Calculated properties

amorphous Zr55Ta31Nb7Ti7 oxide; r2SCAN+rVV10 (remark: a learned potential made the glass); S$_{vib}$ at T = 300 K: 2.30 k_B per atom; zero-point energy: 70.4 meV per atom
a-Te$_{0.58}$As$_{0.42}$; r2SCAN+rVV10 (remark: a learned potential made the glass); S$_{vib}$ at T = 300 K: 5.64 k_B per atom; zero-point energy: 20.8 meV per atom
amorphous Fe$_{0.67}$Ti$_{0.19}$Zr$_{0.14}$ alloy; r2SCAN (remark: a learned potential made the glass; some cells are partly ordered); S$_{vib}$ at T = 300 K: 3.78 k_B per atom; zero-point energy: 33.8 meV per atom
amorphous silicon calcium yttrium oxynitride (Ca/(Si+Ca+Y) = 0.17, Y/(Si+Ca+Y) = 0.11, N/(N+O) = 0.39); r2SCAN+rVV10 (remark: a learned potential made the glass); S$_{vib}$ at T = 300 K: 1.71 k_B per atom; zero-point energy: 96.1 meV per atom
a-Zr$_{0.36}$Si$_{0.35}$Hf$_{0.23}$Ti$_{0.06}$O$_2$; r2SCAN+rVV10 (remark: a learned potential made the glass); S$_{vib}$ at T = 300 K: 2.10 k_B per atom; zero-point energy: 81.0 meV per atom
a-Te$_{0.42}$Ge$_{0.36}$Se$_{0.22}$; r2SCAN+rVV10 (remark: a learned potential made the glass); S$_{vib}$ at T = 300 K: 5.33 k_B per atom; zero-point energy: 23.1 meV per atom
a-Zr$_{0.51}$Hf$_{0.29}$Lu$_{0.12}$Ti$_{0.08}$O$_{1.94}$; r2SCAN+rVV10 (remark: a learned potential made the glass); S$_{vib}$ at T = 300 K: 2.36 k_B per atom; zero-point energy: 67.5 meV per atom
amorphous hafnium aluminum oxynitride (Al/(Hf+Al) = 0.42, N/(N+O) = 0.35); r2SCAN+rVV10 (remark: a learned potential made the glass); S$_{vib}$ at T = 300 K: 2.13 k_B per atom; zero-point energy: 77.0 meV per atom
amorphous Ti63Nb24La13 oxide; r2SCAN+rVV10 (remark: a learned potential made the glass); S$_{vib}$ at T = 300 K: 2.25 k_B per atom; zero-point energy: 71.6 meV per atom
a-Te$_{0.65}$Ge$_{0.35}$; r2SCAN+rVV10 (remark: a learned potential made the glass); S$_{vib}$ at T = 300 K: 5.64 k_B per atom; zero-point energy: 20.2 meV per atom
amorphous Si51Sr30Al19 oxynitride with 19% N; r2SCAN+rVV10 (remark: a learned potential made the glass); S$_{vib}$ at T = 300 K: 2.02 k_B per atom; zero-point energy: 89.2 meV per atom
a-Si$_{0.45}$B$_{0.32}$Al$_{0.23}$O$_{1.72}$; r2SCAN+rVV10 (remark: a learned potential made the glass; the cells have voids); S$_{vib}$ at T = 300 K: 1.70 k_B per atom; zero-point energy: 109 meV per atom
amorphous Si73Al27 oxynitride with 63% N; r2SCAN+rVV10 (remark: a learned potential made the glass); S$_{vib}$ at T = 300 K: 1.34 k_B per atom; zero-point energy: 106 meV per atom
a-Te$_{0.5}$Sb$_{0.27}$As$_{0.17}$Se$_{0.06}$; r2SCAN+rVV10 (remark: a learned potential made the glass); S$_{vib}$ at T = 300 K: 5.83 k_B per atom; zero-point energy: 18.8 meV per atom
a-Se$_{0.69}$As$_{0.26}$S$_{0.05}$; r2SCAN+rVV10 (remark: a learned potential made the glass); S$_{vib}$ at T = 300 K: 5.10 k_B per atom; zero-point energy: 26.3 meV per atom
amorphous Zr79B13Si8; r2SCAN (remark: a learned potential made the glass); S$_{vib}$ at T = 300 K: 4.05 k_B per atom; zero-point energy: 35.0 meV per atom
a-Ta$_{0.68}$Nb$_{0.18}$Al$_{0.14}$O$_{2.36}$; r2SCAN+rVV10 (remark: a learned potential made the glass); S$_{vib}$ at T = 300 K: 2.33 k_B per atom; zero-point energy: 73.9 meV per atom
amorphous Si78P22 oxide; r2SCAN+rVV10 (remark: a learned potential made the glass); S$_{vib}$ at T = 300 K: 1.72 k_B per atom; zero-point energy: 106 meV per atom
a-Te$_{0.35}$As$_{0.3}$Ge$_{0.2}$Sn$_{0.15}$; r2SCAN+rVV10 (remark: a learned potential made the glass); S$_{vib}$ at T = 300 K: 5.34 k_B per atom; zero-point energy: 22.4 meV per atom
a-Se$_{0.81}$In$_{0.19}$; r2SCAN+rVV10 (remark: a learned potential made the glass); S$_{vib}$ at T = 300 K: 5.26 k_B per atom; zero-point energy: 23.5 meV per atom
amorphous W-Ni alloy (20 at.% Ni, balance W); r2SCAN (remark: a learned potential made the glass; some cells are partly ordered); S$_{vib}$ at T = 300 K: 4.39 k_B per atom; zero-point energy: 27.6 meV per atom
amorphous silicon boron oxynitride (B/(Si+B) = 0.36, N/(N+O) = 0.64); r2SCAN+rVV10 (remark: a learned potential made the glass); S$_{vib}$ at T = 300 K: 1.23 k_B per atom; zero-point energy: 120 meV per atom
amorphous silicon-nitrogen-hydrogen (55 at.% Si, 8 at.% N and 37 at.% H, ρ = 1.890 g/cm³); r2SCAN+rVV10 (remark: a learned potential made the glass); S$_{vib}$ at T = 300 K: 1.78 k_B per atom; zero-point energy: 126 meV per atom
a-Se$_{0.75}$Ge$_{0.15}$Ga$_{0.1}$; r2SCAN+rVV10 (remark: a learned potential made the glass); S$_{vib}$ at T = 300 K: 4.91 k_B per atom; zero-point energy: 27.4 meV per atom